Calculations on BeMg2ZnS4 (C2) with PBEsol (remark: doubtful: it relaxed to a cell whose proportions differ from the given one's by over 8%) yield an energy relative to the composition-weighted average of BeZn3S4 and BeMg3S4 in their I-42m forms of 1.343 meV atom⁻¹.